{"formula": "C7H4N2O2Se", "sg": "P21", "xc": "r²SCAN+rVV10", "energy above hull [meV/atom]": 513, "cohesive energy [eV/atom]": 5.00, "density [g/cm³]": 2.04}
{"formula": "Sc4IrPd2Zn", "sg": "R-3m", "xc": "r²SCAN", "mean Bader charge (Sc) [e]": 1.58, "mean Bader charge (Ir) [e]": -2.17, "mean Bader charge (Pd) [e]": -1.59, "mean Bader charge (Zn) [e]": -0.98}
{"formula": "Ca2Zn", "sg": "I4/mcm", "xc": "r²SCAN", "daylight through a 10 nm film [%]": 62, "width of hyperbolic range [eV]": 0.00, "mean interband ε2 from 800 to 2500 nm": 24}
{"formula": "Ag3(AsF6)F6", "sg": "P-1", "xc": "r²SCAN", "mean phonon frequency (Ag) [cm-1]": 160, "mean phonon frequency (As) [cm-1]": 341, "mean phonon frequency (F) [cm-1]": 302}
{"formula": "rhombohedral CuAlO2(01-12) with a trigonal Ag2F(10-10) overlayer", "xc": "r²SCAN+rVV10", "shortest distance across [Å]": 1.80, "interface dipole [eV]": 0.0501}
{"formula": "Ti2AlC MAX phase", "case": "(10-10) in-plane biaxial strain of +1.5%", "xc": "GGA-PBEsol", "density of states within about 0.2 eV of the Fermi level [states/eV per atom]": 0.340, "energy relative to the unstrained cell [meV/atom]": 6.381, "mean in-plane stress, positive in tension [GPa]": 4.821}
{"formula": "CuRhSiS4", "sg": "Imma", "xc": "r²SCAN", "mean phonon frequency (Cu) [cm-1]": 135, "mean phonon frequency (Rh) [cm-1]": 215, "mean phonon frequency (Si) [cm-1]": 323, "mean phonon frequency (S) [cm-1]": 312}
{"formula": "Sr9Bi4O3", "sg": "I4mm", "xc": "r²SCAN", "energy of formation [eV/atom]": -1.84}
{"formula": "Zr3NbN4", "sg": "Pmm2", "xc": "mBEEF", "calculated band gap [eV]": 0.00}
{"formula": "CuHg2BS4", "sg": "I-4", "case": "Be on B's site, in the growth that favours it most", "xc": "r²SCAN with HSE06 band edges", "remark": "further charges may be stable", "formation energy with Fermi level in mid gap [eV]": 0.49}
{"formula": "Rb2LaF6", "sg": "P-62m", "xc": "r²SCAN", "colour CIELAB (L*)": 15, "colour CIELAB (a*)": -2, "colour CIELAB (b*)": -7, "colour CIELAB (C*)": 7}
{"formula": "Rh3InSnS2", "sg": "R-3m", "xc": "r²SCAN", "unscreened plasma energy of free electrons [eV]": 1.45, "least unscreened plasma energy over polarisations [eV]": 1.28, "lowest plasmon [eV]": 14.28, "plasmonic quality −ε1/ε2 at 633 nm": 0.09, "sunlight absorbed by an opaque piece [%]": 49, "daylight through a 10 nm film [%]": 33}
{"formula": "rhodium bromide", "sg": "C2/m", "xc": "r²SCAN and r²SCAN+rVV10", "static permittivity": 6.7}
{"formula": "BaAu5", "sg": "P6/mmm", "xc": "r²SCAN", "superconducting gap [meV]": 0.28, "gap spread [%]": 30, "London penetration depth [nm]": 46, "coherence length [nm]": 320, "Sommerfeld coefficient with phonon enhancement [mJ/(K² mol of formula units)]": 12, "states of both spins at Fermi level [per eV per atom]": 0.50}
{"formula": "Cs2SrH4", "sg": "I4/mmm", "xc": "r²SCAN+rVV10", "mean Bader basin volume (Cs) [Å³]": 41.8, "mean Bader basin volume (Sr) [Å³]": 20.0, "mean Bader basin volume (H) [Å³]": 18.3}
{"formula": "BaAuN", "sg": "C2/m", "xc": "r²SCAN+rVV10", "net moment [μB/atom]": 0.00}